Simulation summary

Calculations on Rb₂CuTaSe₄ (space group Fddd) with r2SCAN+rVV10 with HSE06 band edges (remark: only lower bounds) yield a p-type pinning energy E_pin(p) − E_VBM of -0.49 eV and an n-type doping limit below the CBM of 0.69 eV.